DFT results

r²SCAN+rVV10 gives amorphous Si28Te65Se7 (remark: a learned potential made the glass) a density of 4.457 g cm⁻³, a Young's modulus of 15.138 GPa, a mean coordination number ⟨r⟩ of 2.580, a mean bond length of 2.545 angstrom and an energy of formation from the elements of -0.014 eV/atom.
MS2 gives AgNbO3 [Pmc21] a density of 6.77 g cm⁻³. Experiment gives AgNbO3 (perovskite type) a density of 6.782 g/cm³ (X-ray cell volume).
r2SCAN gives triclinic As2 Ga1 K1 O7 [P-1] a density of 4.04 g cm⁻³, an energy relative to competing phases of -25 meV per atom and an E_coh per atom of 4.35 eV/atom. In the lab, it shows a density of 4.065 g/cm³ (triclinic, calculated from X-ray cell).
HSE06 predicts that orthorhombic ordered MgSe₀.₅Te₀.₅ [Pmc2₁] (67% unlike-species pairs, Pm ordering) has a density of 3.559 g cm⁻³ and a ⟨dNN⟩ of 2.633 angstrom.
r2SCAN predicts that hexagonal Hf1 N1 Sc2 [P6₃/mmc] has a density of 6.77 g cm⁻³, an energy relative to competing phases of 54 meV per atom, an E_coh per atom of 5.85 eV/atom and a total density of states (TDOS) at EF of 0.60 per eV per atom.
r²SCAN+rVV10 predicts that amorphous Hf₀.₆₄Al₀.₃₆O₁.₃N₀.₃₅ (remark: a learned potential made the glass) has a density of 7.88 g cm⁻³.
r²SCAN+rVV10 predicts that CaPt3Ge [P4/nmm] has a density of 12.74 g cm⁻³, an energy relative to competing phases of 34 meV per atom, an E_coh per atom of 5.71 eV/atom and a total density of states (TDOS) at EF of 0.25 per eV per atom.
r²SCAN+rVV10 predicts that amorphous Sb₃₈S₂₄Te₂₄Se₁₄ (remark: a learned potential made the glass) has a density of 5.09 g cm⁻³.